Calculated properties

## Cu10AlIn (P-62m)
DFT-PBEsol results
cell volume V: 148.0 Å³
number of formula units Z: 1
volume per atom: 12.33 Å³

## BaInO3 (Pm-3m)
DFT-r2SCAN results
cell volume V (5 atoms): 75.70 Å³
volume per atom: 15.14 Å³

## Na5CoO4 (Pmn21)
PBE+U results
volume of the conventional unit cell: 277.2 Å³
number of atoms in the cell: 20

## TaNb3Zn12 (P-6m2)
DFT-PBEsol results
cell volume V: 242.3 Å³
number of atoms in the cell: 16

## RbRh2P2 (I4/mmm)
DFT-r2SCAN results
cell volume V: 210.7 Å³
number of formula units Z: 2
volume per atom: 21.07 Å³

## AlCu (Pm-3m, no. 221)
DFT-r2SCAN results
volume of the unit cell: 25.84 Å³
number of formula units Z: 1

## Au2MgF8 (C2/m, no. 12)
r2SCAN+D3(BJ) results
unit cell volume: 299.7 Å³
number of atoms in the cell: 22

## PtTiSr (P4/nmm, no. 129)
DFT (LDA) results
unit cell volume: 139.3 Å³
number of atoms in the cell: 6
volume per atom: 23.21 Å³

## PbCl2F (I4/mmm)
DFT-PBEsol results
unit cell volume (16 atoms): 506.5 Å³

## Mn2B (I4/mcm, no. 140)
DFT-PBEsol results
unit cell volume: 102.0 Å³
number of atoms in the cell: 12

## PdFe (R-3m, no. 166)
DFT-r2SCAN results
unit cell volume (hexagonal axes, Z = 6): 165.6 Å³

## Al2CoIr2HfTi2 (P-4m2, no. 115)
DFT-PBEsol results
unit cell volume: 116.9 Å³
number of atoms in the cell: 8

## CaIrIn (Pnma)
DFT-HSE06 results
volume of the conventional unit cell (12 atoms): 262.8 Å³

## Al2Li3 (R-3m, no. 166)
r2SCAN0 results
cell volume (hexagonal axes, Z = 3): 241.5 Å³
volume per atom: 16.10 Å³

## Sn4Cu2EuSr (Amm2, no. 38)
DFT-r2SCAN results
cell volume (Z = 2): 398.7 Å³
volume per atom: 24.92 Å³

## Sn2Ag3Pd3 (Pmm2, no. 25)
DFT-PBE results
cell volume (Z = 1): 141.8 Å³

## LiNa7 (Fm-3m, no. 225)
DFT-r2SCAN results
unit cell volume: 1140 Å³
number of formula units Z: 4

## NiCe2Ge6 (C2/m, no. 12)
DFT-r2SCAN results
cell volume V: 722.9 Å³
number of atoms in the cell: 36

## Mn2Pd7Sn3 (I4/mmm)
DFT-r2SCAN results
volume of the unit cell (24 atoms): 389.5 Å³

## L10 ZnPt
MACE-MPA-0 (machine-learned potential) results
cell volume: 29.16 Å³
number of atoms in the cell: 2
volume per atom: 14.58 Å³

## VP (I41md, no. 109)
DFT-r2SCAN results
unit-cell volume: 105.4 Å³
number of atoms in the cell: 8

## orthorhombic SiS2 (Ibam)
r2SCAN+D3(BJ) results
unit-cell volume: 288.8 Å³
number of atoms in the cell: 12
volume per atom: 24.06 Å³

## GaAlB2O6 (P2/c, no. 13)
DFT-r2SCAN results
cell volume: 164.8 Å³
number of formula units Z: 2

## Sn2Pt3Te2 (P-3m1, no. 164)
r2SCAN+rVV10 results
volume of the conventional unit cell: 154.8 Å³
number of formula units Z: 1